Simulation summary

compound & space group & system & functional & remark & result \\
\hline
Ge3Si & I-42d & (110) surface, 15.9 Å film, hydrogen-capped & DFT-PBEsol & - & calculated E$_g$^dir 0.794 eV \\
Bi$_2$Ge$_3$S$_6$ & C2/m, No. 12 & - & HSE06+SOC & - & σ/τ in the direction of maximum conductivity at zero doping and T = 300 K 0.00064 ×10¹⁸ per Ω m s; σ/τ in the direction of maximum conductivity at zero doping and T = 600 K 0.086 ×10¹⁸ per Ω m s; σ/τ in the direction of maximum conductivity at zero doping and T = 900 K 0.57 ×10¹⁸ per Ω m s; undoped conductivity-to-relaxation-time ratio in the second most conductive principal direction at 300 K 0.00056 ×10¹⁸ per Ω m s; undoped conductivity-to-relaxation-time ratio in the second most conductive principal direction at 600 K 0.059 ×10¹⁸ per Ω m s; undoped conductivity-to-relaxation-time ratio in the second most conductive principal direction at 900 K 0.35 ×10¹⁸ per Ω m s \\
FeIr$_2$ & Cm, No. 8 & - & DFT-r2SCAN & - & elastic tensor component C$_{11}$ 488 GPa; elastic tensor component C$_{12}$ 166 GPa; elastic tensor component C$_{13}$ 198 GPa; elastic tensor component C$_{22}$ 539 GPa; elastic tensor component C$_{23}$ 186 GPa; elastic tensor component C$_{33}$ 480 GPa \\
Pd6CuGa & P4/mmm & - & DFT-r2SCAN & - & optical reflectivity R at 450 nm 57 %; optical reflectivity R at 550 nm 65 %; optical reflectivity R at 633 nm 67 %; optical reflectivity R at 650 nm 67 % \\
AgITe(010) slab & C2/m, No. 12 & d$_{slab}$ = 10.5 Å & DFT (LDA) & doubtful: it includes the strain energy of another functional's geometry & surface energy 0.44 J m⁻² \\
Ba$_2$GeZn & Fm$\bar{3}$m, No. 225 & using the Ba$_2$ZnSn cell parameters & PBEsol+SOC & - & electronic DOS in a window of about ±0.2 eV centered on the Fermi energy 0.143 states/eV per atom \\
Bi$_2$SSe$_2$ & R3m, No. 160 & - & r²SCAN+rVV10 and r²SCAN & - & averaged LO-phonon energy E$_{LO}$ 21 meV \\
Al1 Cl6 Sc1 & C2, No. 5 & - & r²SCAN+rVV10 shifted to the HSE06 gap & - & n(0) 1.81; electronic contribution to the dielectric constant 3.26; index of refraction at 589 nm 1.84; long-wavelength birefringence 0.047; birefringence at 589 nm 0.053; Abbe no. 36 \\
Na2Cr2O7 & P-1 & (021) surface, no spin & DFT-r2SCAN & - & surface energy 0.21 J m⁻² \\
KO$_3$Ta & Pnma, No. 62 & at 3 gigapascals & GLLB-SC & - & orientationally averaged effective hole mass (harmonic average) 2.256 m0 \\
FeSi$_2$Zr & Pnma, No. 62 & - & DFT-r2SCAN & - & Zr 4d orbital occupancy per atom 3.3; normalized first moment of the occupied Zr 4d projected density of states about E$_F$ -2.90 eV; Fe 3d orbital occupancy per atom 7.1; normalized first moment of the occupied Fe 3d projected density of states about E$_F$ -1.82 eV; Si 3p orbital occupancy per atom 2.8; normalized first moment of the occupied Si 3p projected density of states about E$_F$ -4.06 eV \\
ZnGaAlGeP4 & I-4 & - & r²SCAN+rVV10 & - & formation energy -0.44 eV atom⁻¹ \\
Ag$_{20}$Au$_{15}$Ga & Pmm2, No. 25 & - & DFT-r2SCAN & - & B$_0$ 122 GPa \\
CaICl & Pnma & - & r²SCAN+rVV10 & - & formation energy -2.31 eV atom⁻¹ \\
As$_4$PdPt(001) slab & P2$_1$/c, No. 14 & d$_{slab}$ = 9.0 Å & DFT-r2SCAN & - & electronic DOS in a window of about ±0.2 eV centered on the Fermi energy 0.429 states/eV per atom \\
C$_6$MoTi$_3$Zr$_2$ & P4/mmm, No. 123 & - & optB86b-vdW & doubtful: it includes the strain energy of another functional's geometry & formation energy -0.74 eV atom⁻¹ \\